First-principles data

compound  space group  case  theory  remark  result  measured
YMgAu$_6$  C2/m, no. 12  -  DFT-r2SCAN  -  energy above hull 38 meV/atom; cohesive energy 3.84 eV/atom; states at Fermi level 0.33 per eV per atom; unenhanced Sommerfeld coefficient 6.24 mJ/(mol K²); density 14.43 g/cm³; formation energy with spin-orbit coupling -0.550 eV/atom  -
Pd$_8$InGa$_2$  Immm, no. 71  -  DFT-r2SCAN  -  energy above hull 36 meV/atom; cohesive energy 4.23 eV/atom; states at Fermi level 0.30 per eV per atom; unenhanced Sommerfeld coefficient 7.8 mJ/(mol K²); density 10.75 g/cm³  -
Mo$_3$Rh$_2$Co  P$\bar{6}$m2, no. 187  under 8 GPa pressure  PBEsol+DMFT  -  electronic heat capacity coefficient γ 20.274 mJ/(mol K²)  -
Y4Rh  I4/m  -  DFT-r2SCAN  -  energy above hull 70 meV/atom; cohesive energy 4.73 eV/atom; states at Fermi level 0.82 per eV per atom; unenhanced Sommerfeld coefficient 9.70 mJ/(mol K²); density 5.42 g/cm³  -
Ba2GaBi4  I4/mmm  -  r²SCAN+rVV10  -  energy above hull 152 meV/atom; cohesive energy 3.09 eV/atom; states at Fermi level 0.43 per eV per atom; unenhanced Sommerfeld coefficient 7.07 mJ/(mol K²); density 7.91 g/cm³; formation energy with spin-orbit coupling -0.588 eV/atom  -
LaNi$_5$Al$_2$  I4/mmm, no. 139  -  PBEsol+DMFT  -  electronic heat capacity coefficient γ 9.712 mJ/(mol K²)  -
CoPdAl$_2$  P4/mmm, no. 123  -  DFT-r2SCAN  -  energy above hull 15 meV/atom; cohesive energy 4.72 eV/atom; states at Fermi level 0.26 per eV per atom; unenhanced Sommerfeld coefficient 2.48 mJ/(mol K²); density 7.08 g/cm³  -
Cu$_2$AuGeS$_4$  I$\bar{4}$2m, no. 121  -  DFT-r2SCAN  -  energy above hull 66 meV/atom; cohesive energy 3.66 eV/atom; states at Fermi level 0.69 per eV per atom; unenhanced Sommerfeld coefficient 13.04 mJ/(mol K²); density 5.69 g/cm³; formation energy with spin-orbit coupling -0.295 eV/atom  -
CuPtRhS$_4$  Imma, no. 74  -  DFT-r2SCAN  -  vibrational entropy (50 K) 12.6 J/(mol K); vibrational entropy (100 K) 46.2 J/(mol K); vibrational entropy (200 K) 119.0 J/(mol K); vibrational entropy (298 K) 176.4 J/(mol K); vibrational entropy (600 K) 290.5 J/(mol K); vibrational entropy (1000 K) 377.3 J/(mol K)  -
AgMn$_3$(BO$_3$)$_4$  R32, no. 155  -  r²SCAN+U  -  energy above hull 54 meV/atom; states at Fermi level 0.10 per eV per atom; unenhanced Sommerfeld coefficient 4.6 mJ/(mol K²); density 4.39 g/cm³  -
Y$_2$NbRh$_3$  R$\bar{3}$m, no. 166  -  DFT-r2SCAN  -  energy above hull 0.0 meV/atom; cohesive energy 5.92 eV/atom; states at Fermi level 0.47 per eV per atom; unenhanced Sommerfeld coefficient 6.66 mJ/(mol K²); density 8.59 g/cm³  -
MgW$_2$O$_6$  Pmn2$_1$, no. 31  -  r²SCAN+U  -  vibrational entropy (50 K) 9.0 J/(mol K); vibrational entropy (100 K) 36.0 J/(mol K); vibrational entropy (200 K) 104.4 J/(mol K); vibrational entropy (298 K) 165.6 J/(mol K); vibrational entropy (600 K) 298.8 J/(mol K); vibrational entropy (1000 K) 407.7 J/(mol K)  -
β-beryllium oxide (BeO)  -  -  DFT-r2SCAN  -  entropy at 298.15 K 14.470 J/(mol K)  BeO (hexagonal, P63mc): standard entropy 3.37 cal/(mol K)
Mn3Pd5Sn2  R-3m  -  DFT-r2SCAN  -  energy above hull 17 meV/atom; cohesive energy 4.19 eV/atom; states at Fermi level 0.41 per eV per atom; unenhanced Sommerfeld coefficient 9.6 mJ/(mol K²); density 9.66 g/cm³; formation energy with spin-orbit coupling -0.510 eV/atom  -
MnNi2Pt  I-4m2  -  DFT-r2SCAN  -  energy above hull 84 meV/atom; cohesive energy 4.85 eV/atom; states at Fermi level 1.16 per eV per atom; unenhanced Sommerfeld coefficient 10.88 mJ/(mol K²); density 12.17 g/cm³; formation energy with spin-orbit coupling -0.294 eV/atom  -
A15 trivanadium silicide (V3Si)  Pm$\bar{3}$n, no. 223  under uniaxial strain of -0.8% in the [111] direction  PBEsol+DMFT  -  electronic heat capacity coefficient γ 24.284 mJ/(mol K²)  unstrained V3Si (A15, Pm-3n): Sommerfeld coefficient 55.6 mJ/(mol K²)
Ge$_{0.43}$Se$_{0.36}$Te$_{0.21}$ glass  -  -  r²SCAN+rVV10  a learned potential made the glass  vibrational entropy at 300 K 5.09 k_B per atom; zero-point energy 24.6 meV/atom  -
Na2Mg(CO3)2  R-3  -  DFT-r2SCAN  -  isochoric heat capacity (50 K) 28 J/(mol K); isochoric heat capacity (100 K) 84 J/(mol K); isochoric heat capacity (200 K) 145 J/(mol K); isochoric heat capacity (298 K) 178 J/(mol K); isochoric heat capacity (600 K) 230 J/(mol K); isochoric heat capacity (1000 K) 254 J/(mol K)  -
Sr$_2$Pd$_4$Ga$_3$Bi  P$\bar{4}$m2, no. 115  -  DFT-r2SCAN  -  energy above hull 125 meV/atom; cohesive energy 3.78 eV/atom; states at Fermi level 0.41 per eV per atom; unenhanced Sommerfeld coefficient 9.6 mJ/(mol K²); density 7.96 g/cm³; formation energy with spin-orbit coupling -0.689 eV/atom  -
FeRu2Al3  P4/mmm  -  DFT-r2SCAN  -  energy above hull 62 meV/atom; cohesive energy 5.25 eV/atom; states at Fermi level 0.32 per eV per atom; unenhanced Sommerfeld coefficient 4.56 mJ/(mol K²); density 7.10 g/cm³  -
filled skutterudite NdFe4Sb12  -  -  DFT-r2SCAN  -  energy above hull 63 meV/atom; states at Fermi level 0.21 per eV per atom; unenhanced Sommerfeld coefficient 8.5 mJ/(mol K²); density 7.86 g/cm³; net moment without 4f moments 0.00 μB per formula unit  -
MgPtAu$_4$  C2/c, no. 15  -  DFT-r2SCAN  -  energy above hull 77 meV/atom; cohesive energy 3.78 eV/atom; states at Fermi level 0.34 per eV per atom; unenhanced Sommerfeld coefficient 4.86 mJ/(mol K²); density 16.46 g/cm³; formation energy with spin-orbit coupling -0.269 eV/atom  -
Zn$_{17}$In$_2$  R$\bar{3}$m, no. 166  -  DFT-r2SCAN  -  energy above hull 71 meV/atom; cohesive energy 1.50 eV/atom; states at Fermi level 0.30 per eV per atom; unenhanced Sommerfeld coefficient 13.3 mJ/(mol K²); density 7.30 g/cm³  -
Pd$_5$In$_3$  Pbam, no. 55  -  DFT-r2SCAN  -  energy above hull 0.0 meV/atom; cohesive energy 4.04 eV/atom; states at Fermi level 0.41 per eV per atom; unenhanced Sommerfeld coefficient 7.68 mJ/(mol K²); density 10.88 g/cm³  -
titanium-aluminum glass (75 at.% Ti and 25 at.% Al)  -  -  DFT-r2SCAN  a learned potential made the glass; some cells are partly ordered  states at Fermi level 0.99 per eV per atom; bare Sommerfeld coefficient 2.8 ×10⁻⁴ k_B/K per atom  -
NbAu$_2$Ag  P4/mmm, no. 123  (110) face, 4.1-Å-thick slab  PBEsol+DMFT  -  electronic heat capacity coefficient γ 8.776 mJ/(mol K²)  -
VSn  P6/mmm, no. 191  -  PBEsol+DMFT  -  electronic heat capacity coefficient γ 7.414 mJ/(mol K²)  -
Ba$_2$MgAl$_3$Sn$_4$  P$\bar{4}$m2, no. 115  -  DFT-r2SCAN  -  energy above hull 52 meV/atom; cohesive energy 3.37 eV/atom; states at Fermi level 0.28 per eV per atom; unenhanced Sommerfeld coefficient 6.7 mJ/(mol K²); density 5.07 g/cm³; formation energy with spin-orbit coupling -0.406 eV/atom  -
Ba$_3$Rh  Cmcm, no. 63  -  r²SCAN+rVV10  -  energy above hull 42 meV/atom; cohesive energy 3.27 eV/atom; states at Fermi level 0.74 per eV per atom; unenhanced Sommerfeld coefficient 6.96 mJ/(mol K²); density 5.09 g/cm³  -
CrNi5Ir6  C2/m  -  DFT-r2SCAN  -  energy above hull 92 meV/atom; cohesive energy 5.79 eV/atom; states at Fermi level 1.02 per eV per atom; unenhanced Sommerfeld coefficient 28.9 mJ/(mol K²); density 16.47 g/cm³; formation energy with spin-orbit coupling -0.015 eV/atom  -
niobium tin carbide MAX phase (Nb2SnC)  -  -  DFT-r2SCAN  -  volume at 300 K 16.05 Å³/atom; density at 300 K 8.19 g/cm³; static bulk modulus 168 GPa; bulk modulus at 0 K 166 GPa; bulk modulus at 300 K 162 GPa; heat capacity at constant pressure at 300 K 87.2 J/(mol K)  density 8.4 g/cm³ (theoretical density from lattice parameters), bulk modulus 180 GPa (MAX phase)
La$_2$RhIn$_4$Ge$_2$  I4/mmm, no. 139  fixed La$_2$RhAl$_4$Ge$_2$ cell  PBEsol+DMFT  -  electronic heat capacity coefficient γ 6.426 mJ/(mol K²)  -